Simulation summary

- Ga1 Mn1 Sr2 Te5 (Cmc21): r²SCAN+rVV10 (remark: without LO-TO splitting) highest Γ-point phonon frequency 238 cm^-1
- Al3 Ga1 P3 Sb1 (Cm), -1% uniaxial strain along [010]: HSE06 lowest optical phonon frequency at Γ (imaginary shown as negative) 65.38 cm^-1
- Co2 La3 Y2 (C2/m): r²SCAN plasma frequency ωp 2.13 eV, rms Fermi velocity ⟨v_F²⟩^(1/2) 2.18 ×10⁵ m/s, resistivity–mean free path product (ρλ) 25.8 ×10⁻¹⁶ Ω m², min. plasma freq. 1.70 eV, ωp,max 2.66 eV, product of resistivity and electron mean free path along the most favourable axis 17.3 ×10⁻¹⁶ Ω m²
- As4 Ce1 Cs2 In2 (C2/m): HSE06 calculated E_gap 1.2 eV
- Ge1 Pd1 S2 Se1 (C2/m): r²SCAN+rVV10 cV(298 K) 0.349 J g⁻¹ K⁻¹
- Ba2ZnS3 (Pnma): the study of doping limits (r²SCAN, against HSE06's band edges) n-type pinning energy below the CBM 0.32 eV, p-type doping limit relative to the valence band maximum 0.12 eV, larger of the n-type and p-type doping limits 0.32 eV
- Sc2In2Te3Se (R-3m): r²SCAN heat of formation -1.1 eV atom⁻¹
- Au1 In1 Ti1 (F-43m), at 300 K: r²SCAN frequency ω at which the normalized cumulative κL of 100 nm grains reaches 50% 61 cm^-1, frequency ω at which the normalized cumulative κL of 100 nm grains reaches 90% 142 cm^-1
- Ca3 Pd6 Sn5 (Pmmn): r²SCAN shear modulus 25 GPa, E 69 GPa
- K2 Mg5 Sn3 (I4/mmm), n-type conduction: r²SCAN+SOC (remark: The undoped crystal's own electrons and holes change the coefficient by 10 μV/K or more up to 10²⁰ per cm³ at 300 K, up to 10²¹ at 600 K and up to 10²¹ at 900 K, and the second set's often at heavier doping and lower temperature too. Those values hang on the overlap, and on giving electrons and holes the same relaxation time. r2SCAN can close a real gap. HSE06 gives these bands no gap) Seebeck coefficient α for a doping density of 1e+19/cm³ at 300 K -1 μV/K, Seebeck coefficient α for a doping density of 1e+20/cm³ at 300 K -12 μV/K, Seebeck coefficient α for a doping density of 1e+21/cm³ at 300 K -48 μV/K
- MnBr2·4H2O (P21/c): r²SCAN+U+rVV10 shifted to the HSE06 gap long-wavelength refractive index 1.68, high-frequency relative permittivity 2.81, 589 nm refractive index 1.70, zero-frequency electronic birefringence Δn(0) 0.061, Δn at 589 nm 0.066, νd 42
- non-crystalline Al2MgO4, substitutional hydrogen on the oxygen site: HSE06 (remark: this method missed its lab check; a learned potential made the glass) trap level σ over sites (vertical transition 0 → +1, energies from Ev) 0.26 eV, trap level σ over sites (vertical transition -1 → 0, energies from Ev) 0.54 eV